Simulation summary

hexagonal LaMg3N3 (P6_3/m, #176)
functional: DFT-HSE06
theoretical least direct gap: 2.11 eV
density: 3.85 g/cm³
energy above competing phases: 134 meV/atom